## amorphous Ta0.51Ti0.28Al0.16Nb0.05O2.2
r²SCAN+rVV10 results
remark: a learned potential made the glass
mass density: 6.03 g/cm^3

## amorphous Ge39Se61
a learned potential results
mass density: 4.346 g/cm^3
number density: 34.213 atoms/nm³
average coordination number Z: 2.778